DFT results

## Mo3Mn3Ir3SiGe2 in Imm2, no. 44
GGA-PBEsol results
remark: doubtful
excess enthalpy over a mechanical mixture of F-43m MoMnIrSi and F-43m MoMnIrGe: 0.271 meV atom⁻¹
isotropic Poisson ratio (VRH): 0.320
vL (polycrystal): 5.629 km/s
transverse elastic wave velocity in the polycrystal: 2.894 km/s
θD from the mean sound velocity: 405.6 K